DFT results

Within PET-OMAD-S (machine-learned potential), a K2HgCl4(010) slab (C2/m) (thickness t = 4.2 Å) is found to have a surface energy of 0.1 J/m^2.
Within r²SCAN+rVV10, a Sr3AsN(100) slab (Pnma) (terminated by 2 Sr, with As beneath) (remark: The ionisation energy lies outside the usual range, so it may be wrong) is found to have a surface energy of 0.8 J/m^2.
a Fe3Al(111) slab (Fm-3m) (terminated by a half-occupied layer of Fe, with Fe and Al beneath) was studied in r2SCAN, where its surface energy equals 2.4 J/m^2.
a BaZn3Al2(112) slab (Cmcm) was studied in r²SCAN+rVV10, where its surface energy equals 0.9 J/m^2.